| Formula | Symmetry | Case | Functional | Remark | Result |
|---|---|---|---|---|---|
| ordered Ti2Ta0.5Nb0.5Mo3 | Cm, No. 8 | - | AM05 | - | calculated Eg 0.00 eV |
| CsRb2OCl | Amm2, No. 38 | - | r²SCAN+rVV10 | - | electron effective mass me* along the b direction 0.41 m_e; electron effective mass me* along the c direction 0.44 m_e; electron effective mass along the a axis 0.44 m_e |
| scandium oxide chloride (ScOCl) | Pmmn, No. 59 | conduction electrons | r²SCAN + SOC | - | Seebeck coefficient at 300 K and a carrier concentration of 1e+18 cm⁻³ -649 μV/K; Seebeck coefficient at 300 K and a carrier concentration of 1e+19 cm⁻³ -451 μV/K; Seebeck coefficient at 300 K and a carrier concentration of 1e+20 cm⁻³ -256 μV/K; Seebeck coefficient at 300 K and a carrier concentration of 1e+21 cm⁻³ -108 μV/K |
| KNaTiO3 (potassium sodium titanium oxide) | C2/c, No. 15 | at 300 K | DFT (r2SCAN) | - | median vg (heat carriers, lowest-κ direction) 2.2 km s⁻¹; median heat-carrier lifetime in the least thermally conductive direction 6.4 ps |
| Rb2Cd(SeO3)2 | R-3m, No. 166 | native Cd interstitial, in the growth that favours it most | r²SCAN with HSE06 band edges | further charges may be stable | formation energy (charge +2, Fermi level at VBM) -1.84 eV; formation energy (charge +1, Fermi level at VBM) 1.33 eV; formation energy (charge 0, Fermi level at VBM) 3.62 eV |
| Rb2LiGdF6 | Fm-3m | - | DFT (r2SCAN) | - | Gd magnetic moment 6.83 Bohr magnetons |
| La2Rh2Au intermetallic | Cmmm, No. 65 | - | DFT (r2SCAN) | - | ωp (E ∥ a) 4.0 eV; ħω_p,b 4.0 eV; plasma energy along the c axis 3.5 eV |
| Fe4CoPtSi2 | P-4m2 | - | DFT (r2SCAN) | - | net magnetization 1.37 T; spin polarisation P(EF) 86 % |
| CaAgBi intermetallic | P6_3mc, No. 186 | Li substitutional on Ca, in the growth that favours it most | r²SCAN+rVV10 with HSE06 band edges | - | energy of defect formation with the Fermi level at the gap centre -0.10 eV |
| Ba2Sn3O8 | C2/m | +0.75% biaxial strain in the (001) plane | HISS | - | calculated smallest direct gap 5.393 eV; strain energy 0.819 meV/atom; mean in-plane normal stress in the tension-positive convention 1.090 GPa |
| Cs2SnBr4I2 (100) surface | I4/mmm, No. 139 | 15.9 Å film | GAM | - | E_vac − E_VBM 6.13 eV |
| Sc4TiO8 | C2/m | -0.75% biaxial strain in the (010) plane | MACE-MPA-0 (machine-learned potential) | - | strain energy 1.035 meV/atom; mean in-plane normal stress in the tension-positive convention -1.760 GPa |
| PaIrAl5 intermetallic | P4/mmm, No. 123 | - | DFT (r2SCAN) | - | electronic DOS at the Fermi energy 0.65 per eV per atom |
| cubic ruthenium aluminide (110)/trigonal silver subfluoride (01-11) interface | - | - | r²SCAN+rVV10 | - | separation work 2.20 J/m²; shortest interfacial contact distance 1.82 Å; contact potential across the interface 0.108 eV |
| wurtz-kesterite Li2CoSnS4 | - | at 300 K | DFT (r2SCAN) | - | ω at 50% κph accumulation (100 nm grains) 57 cm^-1; ω at 90% κph accumulation (100 nm grains) 124 cm^-1 |
| PbGe3 | P-4m2 | - | DFT (r2SCAN) | - | calculated Eg 0.00 eV |
| RbGdCdTe3 (rubidium gadolinium cadmium telluride) | Cmcm, No. 63 | temperature: 300 | Boltzmann equation in PBEsol | - | PBEsol-BTE average phonon linewidth normalized by frequency at 300 K 3.31 %; ratio of off-diagonal to total phonon thermal conductivity at 300 K in a PBEsol BTE calculation 12.39 % |
| orthorhombic strontium stannate (010)/orthorhombic LaOS(201) heterojunction | - | - | r²SCAN+rVV10 with HSE06 band edges | - | valence band offset of SrSnO3 with respect to LaOS -3.20 eV; conduction band offset of SrSnO3 with respect to LaOS -2.14 eV |
| VCo3 intermetallic | Pm-3m, No. 221 | - | DFT (r2SCAN) | - | 3d-projected electron count per V site in the occupied bands 3.9; EF-referenced center of mass of the occupied V 3d partial DOS -2.85 eV; 3d-projected electron count per Co site in the occupied bands 7.9; EF-referenced center of mass of the occupied Co 3d partial DOS -2.40 eV |
| Ag3GaAl2 | Pmmn | - | DFT (r2SCAN) | - | interband contribution to ε2 at 0.5 eV 95; interband contribution to ε2 at 0.75 eV 57; interband contribution to ε2 at 1 eV 49; interband contribution to ε2 at 1.25 eV 51; interband contribution to ε2 at 1.5 eV 42; interband contribution to ε2 at 2 eV 31 |
| tetragonal V3B2(110)/rhombohedral Te4O9(0001) interface | - | - | r²SCAN+rVV10 | - | shortest interfacial contact distance 1.71 Å; dipole-induced potential shift at the interface -0.883 eV |
| Dy2CBrCl | P3m1, No. 156 | - | r²SCAN+rVV10 | 4f levels left out | E_above_hull 2 meV/atom; density ρ 6.67 g/cc |
| stannite-type Cu2CdSiTe4 | - | -1% uniaxial strain along [100] | DFT-PBEsol | - | lowest optical phonon frequency at Γ (imaginary shown as negative) 41.19 cm^-1 |
| rock salt scandium(III) nitride | Fm-3m, No. 225 | missing Sc atom, in the growth that favours it most | r²SCAN with HSE06 band edges | further charges may be stable | formation energy (charge +3, Fermi level at VBM) 6.43 eV; formation energy (charge +2, Fermi level at VBM) 7.02 eV; formation energy (charge +1, Fermi level at VBM) 7.59 eV; formation energy (charge -3, Fermi level at VBM) 7.16 eV |